First-principles data

At the r2SCAN+D3 level, amorphous Si20Ge14Sb10S45.9Se10.1 (remark: a learned potential made the glass) shows a formation energy E_f of -0.395 eV/atom.